benitoite-type KCaP3O9, migration of the K vacancy, ion charge: 1, path: the easiest | r2SCAN on a learned potential's paths | migration energy ΔEm: 0.90 eV
HfCuGe [I4/mmm] | HSE06 + SOC | Seebeck coefficient Sa of the undoped material at 300 K: -3 μV/K | Seebeck coefficient Sa of the undoped material at 600 K: -5 μV/K | Seebeck coefficient Sa of the undoped material at 900 K: -7 μV/K | intrinsic c-axis thermopower at 300 K: 1 μV/K | intrinsic c-axis thermopower at 600 K: 4 μV/K | intrinsic c-axis thermopower at 900 K: 9 μV/K
Ta2Ni9Sn [P4/mmm] | DFT-r2SCAN | DOS at EF with SOC: 0.48 per eV per atom
NaInH4 [Cmcm] | optB88-vdW | conduction-band effective mass: 0.62 m_e
Sr2Pd5Au12 [R-3m] | DFT-r2SCAN (remark: metallic, and in good metals electrons carry most of the heat) | Pugh ratio (K/G): 3.77 | longitudinal sound velocity: 3.44 km s⁻¹ | shear wave velocity: 1.52 km s⁻¹ | Debye velocity: 1.72 km s⁻¹ | θ_Debye: 192 K | κ_min: 0.51 W m-1 K-1
V8N [P42/mnm], T = 600 K | DFT-r2SCAN (remark: metallic, and in good metals electrons carry most of the heat; the lattice part leaves out scattering by electrons, so may be too high) | phononic part of the thermal conductivity for heat flow along the crystallographic a axis: 14 W m-1 K-1 | lattice thermal conductivity along the b axis: 14 W m-1 K-1 | κL,c: 29 W m-1 K-1
Ca2Co2Rh3B4 [Fmmm] | DFT-r2SCAN | rigidity modulus: 97.6 GPa | tensile modulus: 246 GPa | lateral contraction ratio ν: 0.26 | D_calc: 6.59 g/cm3 | hydrostatic bulk modulus: 170 GPa | Ranganathan–Ostoja-Starzewski anisotropy index: 0.13
Na2MgTeS4 [Imma] | DFT-r2SCAN | energy spacing of the two uppermost valence bands: 0.18 eV
ordered Cd0.2Zn0.8Se [I-4m2], (1110) surface plane, terminated by CdZn4Se5 over CdZn4Se5, from the bulk band edges | DFT-r2SCAN | CBM depth below vacuum: 4.27 eV
CaAgIn [Pnma] | DFT-r2SCAN | Vzz(Ca): 1.22 ×10²¹ V/m² | EFG asymmetry parameter η at the Ca site: 0.47 | unsigned quadrupole coupling constant (QCC) of Ca: 1.21 MHz | highest nuclear quadrupole resonance frequency of calcium: 0.252 MHz | Vzz(Ag): 8.85 ×10²¹ V/m² | EFG asymmetry parameter η at the Ag site: 0.01
scheelite calcium wolframate, under 12 GPa pressure | DFT-r2SCAN | lowest Γ-point phonon frequency excluding acoustic modes (imaginary reported as negative): 80.27 1/cm
potassium lead chloride [P21/c] | vdW-DF-cx (remark: it relaxed far from the starting structure) | lattice parameter a: 8.829 angstrom | lattice parameter b: 7.862 angstrom | unit cell dimension c: 12.416 angstrom | lattice angle β: 90.03 °
Ti3Zn6Si2Ge [C2/m] | BEEF-vdW | E_f: -0.27 eV/atom
Sr2TiRuO6 [P4/mmm] | DFT-r2SCAN | second-order elastic constant C11: 379 GPa | second-order elastic constant C12: 98.9 GPa | second-order elastic constant C13: 103 GPa | second-order elastic constant C33: 360 GPa | second-order elastic constant C44: 94.4 GPa | second-order elastic constant C66: 99.4 GPa
AlSiCN [P3m1] | rSCAN | calculated minimum direct band gap: 4.850 eV
Ca2Au6Sb [P-3m1], (11-20) surface plane | DFT-r2SCAN | electron work function: 4.34 eV
La5PdGa2 [Pbam] | DFT-r2SCAN | interband contribution to ε2 at 3 eV: 7.7 | interband contribution to ε2 at 5 eV: 6.2
ordered Mg0.5Zn0.5Te [Cm] | r2SCAN+rVV10 | Pugh ratio (K/G): 2.60 | longitudinal sound velocity: 3.79 km s⁻¹ | shear wave velocity: 1.91 km s⁻¹ | Debye velocity: 2.14 km s⁻¹ | θ_Debye: 204 K | κ_min: 0.43 W m-1 K-1
Mn3SiO8 [C2/c] | r2SCAN+U | B0: 251 GPa
SmRhZn [Pnma], (001) surface, ending in Zn over Rh | DFT-r2SCAN | out-of-plane displacement of outer zinc atoms (positive away from the slab centre): -0.09 angstrom
B-type AlP3O9 [P21/c], at 300 K | DFT-r2SCAN | frequency at which the normalised accumulated lattice thermal conductivity for 100 nm crystallites reaches 50%: 100 1/cm | frequency at which the normalised accumulated lattice thermal conductivity for 100 nm crystallites reaches 90%: 348 1/cm
LaYPtAu [Amm2] | DFT-r2SCAN | mean net atomic charge of La from Bader analysis: 1.50 e | mean net atomic charge of Y from Bader analysis: 1.74 e | mean net atomic charge of Pt from Bader analysis: -1.75 e | mean net atomic charge of Au from Bader analysis: -1.49 e
Bi3Sb2Te2 [C2/m] | r2SCAN+rVV10 | mean net atomic charge of Bi from Bader analysis: 0.51 e | mean net atomic charge of Sb from Bader analysis: -0.22 e | mean net atomic charge of Te from Bader analysis: -0.55 e
MgSn2VO6 [R3], start: HSE06 | spin-polarised G₀W₀@HSE06 (with r2SCAN+U's spin-orbit coupling added) | G0W0(HSE06) quasiparticle gap including SOC: 1.67 eV | splitting between majority- and minority-spin CBMs (HSE06-based G0W0, SOC included): 0.00 eV | offset of the lowest unoccupied d level above the conduction band edge from HSE06-based G₀W₀ including spin-orbit coupling: 4.16 eV
PdV2S5 [C2/m] | DFT-r2SCAN | maximum local spin magnetic moment μ_spin within a sphere: 0.51 μB
mercury(I) tungstate [Pc] | r2SCAN with independent particles and HSE06's gap | Abbe number: 13.0 | variation of the optical absorption onset with polarisation: 0.29 eV | ion-clamped dielectric constant within the independent-particle approximation (IPA): 5.59 | theoretical maximum solar cell efficiency for a film 500 nm thick: 1.2 % | abs. coeff. (589 nm): 0.00 per μm
Tl3Pm2TbTe6 [C2/m] | r2SCAN+rVV10 | conduction-band effective mass: 0.58 m_e
Na4Bi3MnS8 [R-3m] | DFT-r2SCAN | cell volume per atom: 22.7 Å^3/atom
Cu2Ga2SeS3 [C2], F on Se's site, in the growth that favours it most | r2SCAN with HSE06 band edges | energy of defect formation with the Fermi level at the gap centre: 1.56 eV
CdZnTe2(001) [zincblende (100)] on AlSb(100), coincidence cell 2 | DFT-HSE06 (remark: not checked against measurements) | VBO (CdZnTe2 − AlSb): -0.12 eV | CBO (CdZnTe2 − AlSb): -0.14 eV
BaY4Te6 [Cmcm] | r2SCAN+rVV10 | resistivity × MFP, worst axis: 256 ×10⁻¹⁶ Ω m²
La2Ni3 [Cmcm] | DFT-r2SCAN | net magnetic moment μ: 0.00 Bohr magnetons per atom